Simulation summary

Task: estimate the PET-OMat-S (machine-learned potential) result for Mn3FeAl4 in P4/mmm (remark: doubtful: it relaxed to a cell whose proportions differ from the given one's by over 8%).
Answer: cell volume 103.6 Å³ and number of formula units Z 1

Q: What does r2SCAN meta-GGA give for ordered In0.75Al0.25 in R-3m, #166?
A: The cell volume (hexagonal axes, 12 atoms) is 287.5 Å³.

Q: What does PET-MAD-S 1.6 (machine-learned potential) give for CdMgSi2As4 in I-4, #82?
A: The cell volume is 379.1 Å³ and the number of formula units Z is 2.

Q: What does r2SCAN meta-GGA give for Rb2CaThO4 in P2/m?
A: The cell volume is 147.5 Å³, the number of atoms in the cell is 8 and the volume per atom is 18.44 Å³.

Task: estimate the vdW-DF3-opt2 result for LaCaS2 in P4/mmm, #123.
Answer: cell volume 95.97 Å³ and number of atoms in the cell 4

Task: estimate the PET-MAD-S 1.6 (machine-learned potential) result for Al2Ti in P6222, #180.
Answer: cell volume (9 atoms) 148.1 Å³

Task: estimate the GGA-PBEsol result for BeCd3Te4 in P3m1.
Answer: cell volume 248.4 Å³ and number of atoms in the cell 8

Q: What does r2SCANh give for 1:2 ordered perovskite barium magnesium tantalum oxide?
A: The cell volume (Z = 1) is 204.5 Å³.

Q: What does DFT-LDA give for Sr4SeTe3 in Cmmm, #65?
A: The cell volume is 531.1 Å³ and the number of formula units Z is 2.

Q: What does MACE-MPA-0 (machine-learned potential) give for Ni2CoFe9Mn3 in Cm, #8?
A: The cell volume is 333.9 Å³, the number of formula units Z is 2 and the volume per atom is 11.13 Å³.

Q: What does r2SCAN+rVV10 give for Cs2RbCaCl5 in Pmc21?
A: The cell volume (36 atoms) is 1309 Å³ and the volume per atom is 36.35 Å³.

Task: estimate the PET-OMat-S (machine-learned potential) result for VZrSi in P4/nmm, #129.
Answer: cell volume 98.58 Å³ and number of formula units Z 2

Q: What does SevenNet-l3i5 (machine-learned potential) give for ZnMg3O4 in R-3m, #166?
A: The cell volume (hexagonal axes) is 234.7 Å³ and the number of formula units Z is 3.

Q: What does HSE06 hybrid DFT give for K6OSI2 in Fm-3m?
A: The cell volume is 1442 Å³ and the number of atoms in the cell is 40.

Task: estimate the GGA-PBEsol result for La3MnSb5 in P63/mcm.
Answer: cell volume (Z = 2) 473.8 Å³ and volume per atom 26.32 Å³

Task: estimate the r2SCAN+rVV10 result for Cs4TeO5 in I4, #79.
Answer: cell volume 458.8 Å³ and number of atoms in the cell 20